Calculated properties

With r2SCAN, we obtain for ordered Cu3Ta0.5Nb0.5S4 (space group #115) (remark: signs depend on the cell's orientation) a second harmonic generation (SHG) coefficient d31 of -7.13 pm/V.
Calculations on ordered CdSe0.75S0.25 (space group #31) with r2SCAN (remark: signs depend on the cell's orientation) yield a second harmonic generation (SHG) coefficient d33 of -25.0 pm/V, a second harmonic generation (SHG) coefficient d32 of 11.6 pm/V and a second harmonic generation (SHG) coefficient d31 of 11.6 pm/V.
Calculations on Al5 B1 O9 (space group #36) with r2SCAN (remark: signs depend on the cell's orientation) yield a second harmonic generation (SHG) coefficient d31 of -0.28 pm/V, a second harmonic generation (SHG) coefficient d32 of 0.23 pm/V and a second harmonic generation (SHG) coefficient d33 of -0.02 pm/V.